Calculated properties

HgCd2 (space group I4/mmm) by r²SCAN -> volume of the conventional unit cell (Z = 2) 136.9 Å³
EuGa2Se4 (space group Fddd) by vdW-DF3-opt2 -> volume of the conventional unit cell 5781 Å³, number of formula units Z 32
Ba2AgN (space group Cmcm) by PBEsol -> volume of the conventional unit cell (16 atoms) 430.1 Å³
Mg2ZnCdSSe3 (space group Cm) by PET-OMat-S (machine-learned potential) -> volume of the conventional unit cell 825.7 Å³, number of formula units Z 4
AlB2-type NbB2 (space group P6/mmm) by vdW-DF-cx -> volume of the conventional unit cell 27.60 Å³, number of atoms in the cell 3
La2Ni2O5 (space group P42/m) by r²SCAN -> volume of the conventional unit cell (18 atoms) 236.0 Å³
Cr2NbO6 (space group P63/mcm) by r2SCAN+U -> volume of the conventional unit cell (Z = 2) 181.3 Å³
half-Heusler MgPdSb by r2SCAN+rVV10 -> volume of the conventional unit cell (12 atoms) 246.7 Å³